Calculated properties

crystal  symmetry  functional  result
Nb5W  No. 65  r2SCAN  energy above hull (E_hull) 13 meV/atom; cohesive energy of the solid 6.69 eV per atom; electronic density of states at the Fermi level N(E_F) 1.16 per eV per atom; bare electronic specific heat coefficient γ 16.44 mJ/(mol K²); calculated density 10.22 g/cm3; formation energy per atom including spin-orbit coupling -0.001 eV per atom
Nb3RhC  No. 63  r2SCAN  energy above hull (E_hull) 53 meV/atom; cohesive energy of the solid 6.95 eV per atom; electronic density of states at the Fermi level N(E_F) 0.74 per eV per atom; bare electronic specific heat coefficient γ 8.75 mJ/(mol K²); calculated density 8.77 g/cm3